r2SCAN+rVV10 gives Rh2PdTe6 [C2/m, no. 12] a bare conduction-electron plasma energy E_p of 3.13 eV, a minimum unscreened plasma energy over polarizations of 2.54 eV, an energy of the lowest plasmon mode of 18.45 eV, a solar-weighted absorptance of an optically thick sample of 45 %, a T_lum (film thickness 10 nm) of 18 % and a width of the hyperbolic region of 0.00 eV.

DFT-r2SCAN predicts that AlNi3Mg2 [R-3m, no. 166] has a plasma energy of 3.94 eV, a r.m.s. Fermi speed of 4.85 ×10⁵ m/s, an interconnect figure of merit ρλ of 15.8 ×10⁻¹⁶ Ω m², a smallest principal plasma frequency of 3.36 eV, a largest principal value of ω_p of 4.89 eV and a ρλ product along the best axis of 10.5 ×10⁻¹⁶ Ω m².